DFT results

r²SCAN+rVV10 run on K2NaAg3C6N6 (P-31m), B_C defect, 1 of 12 replaced (remark: doubtful: it relaxed to a cell whose proportions differ from the given one's by over 8%) finished: ΔE_sub = 2.25 eV
DFT-PBEsol run on ZrTe (P-6m2), Ta substituting for Zr, 1 in 18 finished: ΔE_sub = 2.27 eV
r²SCAN+SOC run on Ta2Ti3C5 (R-3m), Ge substituting for C (next to 6 Ti), 1 in 20 (remark: doubtful: it includes the strain energy of another functional's geometry) finished: ΔE_sub = 3.57 eV
DFT-PBEsol run on Mg2Cd3STe4 (Cm), Be_Mg defect, 1 of 6 replaced finished: ΔE_sub = 1.14 eV
MACE-MPA-0 (machine-learned potential) run on 1T'-TaTe2 (C2/m), Ti_Ta defect (site 1 of 2), 1 of 9 replaced (remark: doubtful: it includes the strain energy of another functional's geometry) finished: ΔE_sub = -0.79 eV
r²SCAN+rVV10 run on monoclinic Cu2SiS3, In_Si defect, 1 of 6 replaced finished: ΔE_sub = 0.32 eV
DFT-r2SCAN run on hafnium titanium nitride (HfTi5N5) (P-1), C_N defect (site 1 of 3), 1 of 15 replaced (remark: doubtful: two programs disagree under PBEsol) finished: ΔE_sub = 1.71 eV
DFT-r2SCAN run on stannite Cu2ZnSiTe4, Na_Cu defect, 1 of 10 replaced finished: ΔE_sub = -0.80 eV
r²SCAN+rVV10 run on intermetallic CrIr (P-6m2), Pd_Ir defect, 1 of 18 replaced finished: ΔE_sub = 1.01 eV
DFT-PBEsol run on TaPd9Ga2 (P4/mmm), Al substituting for Ga, 1 in 8 finished: ΔE_sub = -0.58 eV
DFT-PBEsol run on Sc5In2N7 (C2/m), Mg substituting for Sc (site 1 of 3), 1 in 10 (remark: doubtful: it relaxed to a cell whose proportions differ from the given one's by over 8%) finished: ΔE_sub = 3.26 eV
DFT-r2SCAN run on intermetallic BaAuCu (P-6m2), Zn_Au defect, 1 of 8 replaced finished: ΔE_sub = 1.10 eV